Simulation summary

| Formula | Space group | Functional | Remark | Magnetic moment [μB/formula unit] |
|---|---|---|---|---|
| RbBiF₄ | P-3m1 | HSE06 | - | 0.00 |
| NaHf4OsBi2 | I4/mcm | r²SCAN | - | 0.00 |
| Cs2HgS2 | Cmmm | r2SCAN+rVV10 | - | 0.00 |
| Cu2GeTe3 | Imm2 | r²SCAN | - | 0.00 |
| Zr3Be5Zn | R32 | r²SCAN | - | 0.00 |
| La₄Nd₂O₉ | C2/m | r²SCAN | 4f moments left out | 0.00 |
| potassium metaarsenite | Pbcm | r2SCAN+rVV10 | - | 0.00 |
| CoRhAg₂Cu₄ | P4/nmm | r²SCAN | another spin order may be lower | 1.83 |
| Tl₃InAs₂ | Ibam | r2SCAN+rVV10 | - | 0.00 |
| Sr2YPSe6 | P21 | r²SCAN | - | 0.00 |
| MgRh₂TiO₆ | R3 | r2SCAN+U | - | 0.00 |
| DyPd₂As₂ | I4/mmm | PBEsol | 4f moments left out | 0.00 |
| Na₄Au₃Al | I4/mcm | r²SCAN | - | 0.00 |
| LuNi2B2C | I4/mmm | vdW-DF2 | - | 0.00 |
| potassium lutetium tetrafluoride | P2₁/m | r²SCAN | - | 0.00 |
| Mg₂In | Pnma | r²SCAN | - | 0.00 |
| terbium hexaboride | Pm-3m | HSE06 | doubtful: the cells may be in different spin or electronic states, so their differences needn't come from the stated change; another spin order may be lower | 5.81 |
| MgCd2ZnTe4 | I-4 | r2SCAN+rVV10 | - | 0.00 |
| α-VIr | - | BEEF-vdW | - | 0.00 |
| La₅Ru₃Al₂ | I2₁3 | r²SCAN | - | 0.00 |
| Rb₂Co₂O₅ | C2/c | r2SCAN+U | - | 0.00 |
| BaNi₂O₂ | I4₁/amd | r²SCAN | - | 2.0 |
| Hf₂O₃Se | P-1 | r2SCAN+rVV10 | - | 0.00 |
| Mg₂CuF₈ | C2/m | mTASK | another spin order may be lower | 1.00 |